DFT results

1. Au2In5K3 (#72): r2SCAN meta-GGA total magnetic moment per formula unit 0.00 μB
2. Cr4S8Sn (#216): HSE12s (remark: other calculations of this phase find no net moment) total magnetic moment per formula unit 12.00 μB
3. C2Cl6NTa6 (#162): r2SCAN+rVV10 total magnetic moment per formula unit 0.00 μB
4. MnRh2Zr (#123): MS-B86bl total magnetic moment per formula unit 0.00 μB
5. Gd2Pd6In (P-3m1): DFT (PBEsol) (remark: another spin order may be lower) total magnetic moment per formula unit 14.16 μB
6. CeCoIn5 (#123): DFT (PBEsol) total magnetic moment per formula unit 0.76 μB
7. AlCs2F6Na (#225): r2SCAN meta-GGA total magnetic moment per formula unit 0.00 μB
8. Cl6InNa3 (#193): r2SCAN+rVV10 total magnetic moment per formula unit 0.00 μB